Calculations on cesium scandium double molybdate (P-3m1, No. 164) with r²SCAN yield an average on-site force constant of Cs of 28 N/m, an average on-site force constant of Sc of 235 N/m, an average on-site force constant of Mo of 996 N/m and an average on-site force constant of O of 259 N/m.

Calculations on TiRh6Ge (P4/mmm) with r²SCAN yield a 3d orbital population per Ti atom (occupied states) of 2.7, a titanium 3d band centre (filled states only, Fermi level at zero) of -2.41 eV, a 4d orbital population per Rh atom (occupied states) of 8.2, a rhodium 4d band centre (filled states only, Fermi level at zero) of -2.81 eV, a 4s orbital population per Ge atom (occupied states) of 1.5 and a germanium 4s band centre (filled states only, Fermi level at zero) of -9.11 eV.

With WC, we obtain for Li2SrSe2 (P-3m1) a bulk modulus B of 39 GPa.

With HSE06, we obtain for BiSbTe3 (R3m, No. 160) a theoretical energy band gap of 0.64 eV.

With r²SCAN, we obtain for K2Pb2Si2O7 (P-3m1, No. 164) a crystallographic density D_x of 5.19 g/cc, a decomposition energy (negative if stable) of -52 meV per atom and a cohesive energy (E_coh) of 5.14 eV atom⁻¹.

Calculations on NaAu2AlF6 (R-3) (on the lattice of NaAg2AlF6) with PBEsol yield a lowest zone-centre optic mode frequency (negative when imaginary) of -46.68 cm⁻¹.

Calculations on AgPtB (P-6m2) (2 + 2 superlattice) with r²SCAN yield an electronic DOS in a window of about ±0.4 eV centered on the Fermi energy of 0.276 states/eV per atom.

With r2SCAN + SOC, we obtain for conduction electrons in CuH10C10P2O2I (C2, No. 5) a Seebeck coefficient at 300 K and a carrier concentration of 1e+18 cm⁻³ of -668 μV/K, a Seebeck coefficient at 300 K and a carrier concentration of 1e+19 cm⁻³ of -469 μV/K, a Seebeck coefficient at 300 K and a carrier concentration of 1e+20 cm⁻³ of -271 μV/K and a Seebeck coefficient at 300 K and a carrier concentration of 1e+21 cm⁻³ of -83 μV/K.